crystal  symmetry  case  functional  remark  result
Mg8InSn4  Pm-3m  -  r²SCAN  -  stiffness coefficient c11 63.1 GPa; stiffness coefficient c12 35.8 GPa; stiffness coefficient c44 20.3 GPa
Ba8PdPt2In  P2/m  -  r²SCAN  -  avg. Bader vol. (Ba) 43.1 Å^3; avg. Bader vol. (Pd) 48.1 Å^3; avg. Bader vol. (Pt) 51.0 Å^3; avg. Bader vol. (In) 78.2 Å^3
TiMnSi  P-62m  -  r²SCAN  -  elastic shear modulus 88.8 GPa; Young's modulus (Y) 215 GPa; transverse contraction ratio 0.21; calculated density 5.08 g/cc; bulk modulus 124 GPa; AU 0.56
α-HfNBr  -  at 600 K  r²SCAN+rVV10  -  50% thermal conductivity accumulation frequency at 100 nm grain size 109 cm⁻¹; 90% thermal conductivity accumulation frequency at 100 nm grain size 539 cm⁻¹
O1-NiO₂  P-3m1  N replacing O  r²SCAN+rVV10 with HSE06 band edges  -  no. of unpaired electrons for defect charge +1 0.00; no. of unpaired electrons for defect charge 0 1; no. of unpaired electrons for defect charge -1 0.00
Y2Rh2CuSi3  Amm2  -  r²SCAN  -  elastic shear modulus 86.9 GPa; Young's modulus (Y) 216 GPa; transverse contraction ratio 0.24; calculated density 6.44 g/cc; bulk modulus 140 GPa; AU 0.11
InAsO₄  I4₁/a  -  r²SCAN  -  VB1–VB2 splitting 0.00 eV
ScAu₃  Pmmn  (001) surface plane, 10.0 Å film  HSE  -  WF 4.38 eV
ReP₄  Pbca  -  r²SCAN  -  m*h,∥c 0.33 m_0; hole effective mass along the b axis 1.1 m_0; hole effective mass along a 4.3 m_0
ZrNi₂Ga₂  P4/nmm  -  r²SCAN  -  real permittivity ε′ at 633 nm -1.9; Im(ε) at 633 nm 15
LiHf(CO3)(PO4)  Pmn21  -  r²SCAN  -  number of electrons in occupied 5d states per Hf atom 1.7; normalized first moment of the occupied Hf 5d projected density of states about the VBM -4.01 eV; number of electrons in occupied 2p states per C atom 1.4; normalized first moment of the occupied C 2p projected density of states about the VBM -5.49 eV; number of electrons in occupied 3p states per P atom 1.0; normalized first moment of the occupied P 3p projected density of states about the VBM -5.37 eV
W₃Al₂Si₄  C2  -  r²SCAN  -  number of electrons in occupied 5d states per W atom 5.4; W 5d-band center vs. EF (occupied states) -2.87 eV; number of electrons in occupied 3p states per Al atom 2.1; Al 3p-band center vs. EF (occupied states) -4.74 eV; number of electrons in occupied 3p states per Si atom 2.7; Si 3p-band center vs. EF (occupied states) -4.60 eV
Ca4Cu3Ga  Pmc21  (101) surface  r²SCAN  -  surface formation energy 0.73 J/m^2
TaTiWSi₆  Fmm2  -  PET-MAD-S 1.6 (machine-learned potential)  -  V/N 13.8 Å³ per atom
FeNi₅Zn₂  I4/mmm  -  r²SCAN  -  slope of ln(magnetic moment) vs. ln(volume) 0.57; bulk modulus 185 GPa
monolayer SnSe2 on Co(10-10)  -  -  r²SCAN+rVV10 with HSE06 band edges  the sheet didn't stay whole; this method failed a lab check: a barrier's change between two contacts, against spectra  φBn 0.427 eV; φBp 1.008 eV
CoGaSn  F-43m  Al replacing Ga, 1 in 8  PBEsol+DMFT  -  largest long-lived d-shell local moment in the paramagnetic state 0.158 μB; max. instantaneous d moment 1.344 μB
Ba2BiI  R-3m  -  evGW0@r²SCAN  -  calculated Eg 1.86 eV
Sc₃GeTe₂  C2/c  -  r²SCAN  -  ε2 at 3 eV excluding the intraband (Drude) term 10; ε2 at 5 eV excluding the intraband (Drude) term 8.2
CaYAuSe₃  Pnma  -  r²SCAN  -  V/N 24.6 Å³ per atom
SrMoWS6  C2  -  PBEsol+DMFT  -  largest long-lived d-shell local moment in the paramagnetic state 0.047 μB; max. instantaneous d moment 1.708 μB
Ca₃MnBr₂Cl₆  C2/m  -  r²SCAN+U+rVV10  -  DOS effective mass md* of the conduction band 0.80 m_0; effective density of states at the conduction band edge at 300 K 1.8e+19 per cm³; energy separation to the next conduction band of the same spin 0.15 eV; energy offset to the CBM of the other spin channel 0.01 eV; hole effective mass mp* 16 m_0; mdh* 9.1 m_0
RbGaSbH  P3m1  at 300 K  r²SCAN+rVV10  -  κL ∥ a (within one 100 nm grain) 3.2 W/m·K; lattice contribution to the thermal conductivity along b within one grain of size 100 nm 3.2 W/m·K; single-grain lattice thermal conductivity κl (c axis, 100 nm grain) 2.1 W/m·K
amorphous Hf37La31Al25Ba7 oxide  -  -  r²SCAN+rVV10  a learned potential made the glass; this method failed its lab check; its conductivities tend to be low  κAF at 100 K 0.372 W/m·K; κAF at 150 K 0.505 W/m·K; κAF at 200 K 0.603 W/m·K; κAF at 250 K 0.673 W/m·K; κAF at 400 K 0.783 W/m·K; κAF at 500 K 0.817 W/m·K